Computed values

Formula & Space group & System & Theory & Remark & Specific surface energy [J/m2] \\
\hline
hexagonal LuFe$_{6}$Sn$_{6}$(20$\bar{2}$1) surface & P6/mmm, No. 191 & - & r²SCAN & - & 1.13 \\
orthorhombic NO$_{2}$F(101) surface & Cmc2$_{1}$, No. 36 & - & r2SCAN+rVV10 & - & 0.18 \\
cubic SnPtGe(110) surface & F$\bar{4}$3m, No. 216 & 8.8 Å thick & HISS & doubtful: it includes the strain energy of another functional's geometry & 0.75 \\
monoclinic AgFeMo$_{2}$O$_{8}$(210) surface & P2/c, No. 13 & - & r2SCAN+U & - & 0.53 \\